Simulation summary

Q: What does r2SCAN meta-GGA give for Cu₂O₄SiZn in C2/m, No. 12?
A: The unit cell volume is 165.4 Å³, the number of atoms in the cell is 16 and the volume per atom is 10.34 Å³.

Q: What does DFT (PBEsol) give for Mg₃S₂Se in Cc, No. 9?
A: The cell volume V is 568.2 Å³ and the number of atoms in the cell is 24.

Q: What does r2SCAN meta-GGA give for BaPt(SO4)2 in C2/m?
A: The conventional cell volume (24 atoms) is 381.4 Å³.

Q: What does vdW-DF2 give for intermetallic Ag₂Cu₂InSn in I4mm, No. 107?
A: The unit-cell volume (12 atoms) is 259.8 Å³.

Q: What does HSE06 hybrid DFT give for chalcopyrite silver indium sulfide in I4̄2d, No. 122?
A: The volume of the unit cell (Z = 4) is 397.1 Å³.

Q: What does DFT-LDA give for B2 TiCo in Pm-3m (remark: doubtful)?
A: The unit-cell volume (2 atoms) is 24.49 Å³ and the volume per atom is 12.24 Å³.

Task: estimate the DFT (PBE) result for SiO2 in C2/c.
Answer: volume of the conventional unit cell (Z = 8) 344.6 Å³ and volume per atom 14.36 Å³

Task: estimate the r2SCAN meta-GGA result for Ho2Ni2AlB6 in Cmmm.
Answer: volume of the unit cell (Z = 2) 235.4 Å³ and volume per atom 10.70 Å³

Task: estimate the SevenNet-0 (machine-learned potential) result for Sr2HfTiO6 in Pmm2.
Answer: volume of the conventional unit cell 134.2 Å³ and number of formula units Z 1

Task: estimate the r2SCAN meta-GGA result for Ag₂CuNbSe₄ (silver copper niobium selenide) in I222, No. 23.
Answer: volume of the unit cell (Z = 2) 394.4 Å³

Task: estimate the r2SCAN+D3(BJ)-ATM result for AgCdCuSe₄Si in I4̄, No. 82.
Answer: volume of the unit cell (16 atoms) 378.1 Å³

Task: estimate the BLYP result for hcp erbium.
Answer: cell volume V (2 atoms) 63.40 Å³